rhombohedral Ag₂Cd₃P₁₀ (R3m), oxygen at the phosphorus position, site 9b at 0.18 0.82 0.24 by r²SCAN with HSE06 band edges (remark: further charges may be stable) → spectral width of the emission at T = 300 K (h⁺ capture, initial q = -1) 0.27 eV
tetragonal Nb₂Ni₂Y (I4/mmm) by PBEsol → cell volume per atom 17.4 Å^3/atom
Ba2TiSe2S2 (I4/mmm), holes by r²SCAN + SOC (remark: The undoped crystal's own electrons and holes change the coefficient by 10 μV/K or more up to 10²⁰ per cm³ at 300 K, up to 10²⁰ at 600 K and up to 10²¹ at 900 K, and the second set's often at heavier doping and lower temperature too. Those values, of which some even have their sign reversed, hang on the overlap, and on giving electrons and holes the same relaxation time. r2SCAN can close a real gap. HSE06 gives these bands a gap of 0.36 eV) → thermoelectric power at 600 K and a carrier density of 1e+18 cm⁻³ -47 μV/K, thermoelectric power at 600 K and a carrier density of 1e+19 cm⁻³ -37 μV/K, thermoelectric power at 600 K and a carrier density of 1e+20 cm⁻³ 69 μV/K, thermoelectric power at 600 K and a carrier density of 1e+21 cm⁻³ 126 μV/K
cubic B₆O₁₃Zn₄ (I4̄3m), holes by HSE06 + SOC → thermoelectric power at 600 K and a carrier density of 1e+18 cm⁻³ 836 μV/K, thermoelectric power at 600 K and a carrier density of 1e+19 cm⁻³ 637 μV/K, thermoelectric power at 600 K and a carrier density of 1e+20 cm⁻³ 439 μV/K, thermoelectric power at 600 K and a carrier density of 1e+21 cm⁻³ 240 μV/K
tetragonal Al₂CCaFe₂ (P4/mmm) by r²SCAN → C11 241 GPa, C12 46.5 GPa, C13 49.3 GPa, C33 153 GPa, C44 84.1 GPa, C66 72.2 GPa
trigonal Te₆TiZr₂ (P3̄m1) by r²SCAN+D3(BJ) (remark: without LO-TO splitting) → highest phonon wavenumber at q = 0 (without LO–TO splitting) 253 cm-1
Fe4NiPd2Pt2 (C2/m) by r²SCAN → magnitude of the Fe spin magnetic moment with spin-orbit coupling 3.22 Bohr magnetons, magnitude of the Ni spin magnetic moment with spin-orbit coupling 0.91 Bohr magnetons, magnitude of the Pd spin magnetic moment with spin-orbit coupling 0.31 Bohr magnetons, magnitude of the Pt spin magnetic moment with spin-orbit coupling 0.41 Bohr magnetons, net spin moment with SOC 14.67 μB per formula unit
bcc Ta(110)/monoclinic Bi₂Se₃O₁₀(111̄) interface by r²SCAN+rVV10 (remark: this method failed a lab check: work of separation) → interfacial work of separation 5.60 J/m^2
orthorhombic Mg₂PtZr (Cmcm) by r²SCAN → number of interstitial electrons per formula unit 0.15
SrMgNiGe2 (I-4m2) by r²SCAN → Im ε_inter at ħω = 3 eV 8.1, Im ε_inter at ħω = 5 eV 6.8
orthorhombic B₂HfV (Amm2) by r²SCAN → Hf 5d PDOS per atom integrated over occupied states 3.0, DOS-weighted average of E − EF over occupied Hf 5d states -2.74 eV, V 3d PDOS per atom integrated over occupied states 3.8, DOS-weighted average of E − EF over occupied V 3d states -1.80 eV, B 2p PDOS per atom integrated over occupied states 2.6, DOS-weighted average of E − EF over occupied B 2p states -3.92 eV
trigonal Cl₆MnRbSb (P312) by r²SCAN + SOC → MCA constant 0.0052 MJ/m³, magnetic anisotropy energy (MAE) 0.0091 meV per magnetic atom